DFT results

## VClF (space group C2/m)
r2SCAN+U+rVV10 results
unit cell volume: 203.0 Å³
number of atoms in the cell: 12

## CuW3Ti2C4 (space group P-6m2)
r2SCAN results
unit cell volume: 111.3 Å³
number of formula units Z: 1

## YNbO4 (space group P21/c)
PBEsol results
unit cell volume (Z = 2): 155.6 Å³

## NdLaB8C4 (space group I4/mmm)
LDA results
remark: not the ground state
unit cell volume: 251.7 Å³
number of atoms in the cell: 28

## Ti3HfC2As2 (space group P3m1)
r2SCAN results
unit cell volume: 111.5 Å³
number of formula units Z: 1
volume per atom: 13.93 Å³

## PtLaAs (space group P6_3/mmc)
r2SCAN results
unit cell volume: 270.4 Å³
number of formula units Z: 4
volume per atom: 22.53 Å³

## CaCuSb (space group P63/mmc)
r2SCAN results
unit cell volume (6 atoms): 140.1 Å³
volume per atom: 23.35 Å³

## ZrHfO4 (space group P-4m2)
PET-OMat-S+D3(BJ) (machine-learned potential) results
unit cell volume: 66.99 Å³
number of atoms in the cell: 6

## PbTiBa2O6 (space group P4/mmm)
PBEsol results
unit cell volume (10 atoms): 140.5 Å³
volume per atom: 14.05 Å³

## Mo2C (space group Pbcn)
PET-OMat (a learned potential that was trained on PBE), at its own relaxed structure and not DFT's results
unit cell volume (Z = 4): 149.9 Å³

## C12H30O24Sm2 (space group P-1)
r2SCAN+rVV10 results
unit cell volume: 640.6 Å³
number of formula units Z: 1

## anatase-type ZrO2 (space group I4_1/amd)
MS1 results
unit cell volume (Z = 4): 173.4 Å³

## Li4SiO4 (space group Cmcm)
MACE-MPA-0 (machine-learned potential) results
unit cell volume (36 atoms): 340.9 Å³

## RbAgI2 (space group I-4m2)
PBEsol results
unit cell volume: 298.5 Å³
number of atoms in the cell: 8

## GaLiS2 (space group I-42d)
r2SCAN results
unit cell volume (Z = 4): 319.5 Å³

## rock salt SnSe
PBE+SOC results
unit cell volume (8 atoms): 221.6 Å³